Simulation summary

Formula  Symmetry  Case  Functional  Result
TiFeGe  Pnma, no. 62  no spin  r²SCAN  energy of formation -0.38 eV/atom
AuBaAs  P-6m2, no. 187  -  SevenNet-0 (machine-learned potential)  lowest optical phonon at the zone centre (negative if imaginary) 54.72 cm⁻¹